Within DFT-r2SCAN, ordered CuIn0.5Al0.5Se1.5S0.5 (P1, No. 1) is found to have a formation energy from the elements of -0.7 eV per atom. Within DFT-r2SCAN, ordered Ba0.5Ca0.5MgGa (P-3m1, No. 164) is found to have a formation energy from the elements of -0.4 eV per atom. Within DFT-r2SCAN, Mg4InAsSe4 (R3m) is found to have a formation energy from the elements of -1.2 eV per atom. Within DFT-r2SCAN, CsGaCr2O8 (cesium gallium chromium oxide) (C2/m, No. 12) is found to have a formation energy from the elements of -2.0 eV per atom. Within PET-OMat-S (machine-learned potential), MgAs2 (magnesium arsenide) (P2_1/m, No. 11) is found to have a formation energy from the elements of -0.2 eV per atom. intermetallic CsAg2Bi (Pmmn, No. 59) was studied in r2SCAN+rVV10 (remark: doubtful: it includes the strain energy of another functional's geometry), where its formation energy from the elements equals -0.2 eV per atom. intermetallic Ta2MoPt (Fm-3m, No. 225) was studied in DFT-PBEsol, where its formation energy from the elements equals -0.3 eV per atom. Within r2SCAN+rVV10, Rb2Te (rubidium telluride) (P6_3/mmc, No. 194) is found to have a formation energy from the elements of -1.2 eV per atom. Within DFT-HSE06, CaAgPtGe2 (calcium silver platinum germanide) (I-4m2, No. 119) (remark: doubtful: it includes the strain energy of another functional's geometry) is found to have a formation energy from the elements of -0.5 eV per atom. Within r2SCAN+U, YNiO2 (C2/m) is found to have a formation energy from the elements of -2.5 eV per atom. O1-NiO2 (P-3m1, No. 164) was studied in r2SCAN+rVV10, where its formation energy from the elements equals -0.9 eV per atom. In the lab, GeI2 (P-3m1) shows a formation enthalpy of -88.002 kJ/mol, or -0.30403 eV/atom (298 K). CdI2-type GeI2 (P-3m1, No. 164) was studied in r2SCAN+D4, where its formation energy from the elements equals -0.3 eV per atom. TlCu2AlTe4 (thallium copper aluminum telluride) (I-42m, No. 121) was studied in r2SCAN+rVV10, where its formation energy from the elements equals -0.3 eV per atom. intermetallic Zr2TiPd3 (Cmmm, No. 65) was studied in DFT-r2SCAN, where its formation energy from the elements equals -0.6 eV per atom. Hf2InN (hafnium indium nitride) (P6_3/mmc, No. 194) was studied in DFT-r2SCAN, where its formation energy from the elements equals -1.1 eV per atom. MnAlGe (manganese aluminum germanide) (Pnma, No. 62) was studied in DFT-r2SCAN, where its formation energy from the elements equals -0.1 eV per atom. intermetallic AgZnBi (C2/m, No. 12) was studied in r2SCAN+rVV10, where its formation energy from the elements equals 0.1 eV per atom. Within r2SCAN+rVV10, In2PbGeI4Br2 (Cm, No. 8) is found to have a formation energy from the elements of -0.8 eV per atom. Within r2SCAN+rVV10, RbNaTiBr6 (P312) is found to have a formation energy from the elements of -1.6 eV per atom. Within DFT-r2SCAN, KGd(CO3)F2 (Fddd) is found to have a formation energy from the elements of -2.9 eV per atom. In experiments on CdSnAs2 (I-42d), the formation enthalpy is -60.7 kJ/mol. Within DFT-PBEsol, chalcopyrite CdSnAs2 (I-42d, No. 122) is found to have a formation energy from the elements of -0.1 eV per atom. Li4HgGe2O7 (Cc) was studied in DFT-r2SCAN, where its formation energy from the elements equals -1.9 eV per atom. Within DFT-HSE06, MnFeS2 (manganese iron sulfide) (P-4m2, No. 115) (remark: doubtful: it includes the strain energy of another functional's geometry) is found to have a formation energy from the elements of -0.4 eV per atom. PdGe (palladium germanide) (P6_3/mmc, No. 194) was studied in DFT-HSE06, where its formation energy from the elements equals -0.5 eV per atom. HgZn4S5 (I-4) was studied in DFT-PBEsol, where its formation energy from the elements equals -0.7 eV per atom. Ba2OHI (P-1, No. 2) (P-1 order with 43% unlike pairs) was studied in SOGGA11 (remark: doubtful: it includes the strain energy of another functional's geometry), where its formation energy from the elements equals -1.5 eV per atom. PbCaSn2O6 (lead calcium tin oxide) (P4/mmm, No. 123) was studied in DFT-HSE06, where its formation energy from the elements equals -1.8 eV per atom. Within DFT-r2SCAN, YPt3B2 (yttrium platinum boride) (P6/mmm, No. 191) is found to have a formation energy from the elements of -0.6 eV per atom. Within DFT (LDA), intermetallic Cu2Au7 (P-31m, No. 162) is found to have a formation energy from the elements of 0.0 eV per atom. Experiment gives CaWO4 (I41/a) a formation enthalpy of -392.5 kcal/mol (298 K). Within DFT-HSE06, CaWO4 (I41/a) is found to have a formation energy from the elements of -2.7 eV per atom. Within PET-OMat-S (machine-learned potential), intermetallic HfZr2In (P4/mmm, No. 123) is found to have a formation energy from the elements of -0.2 eV per atom. Rb2AuVSe4 (Fddd) was studied in r2SCAN+rVV10, where its formation energy from the elements equals -1.0 eV per atom.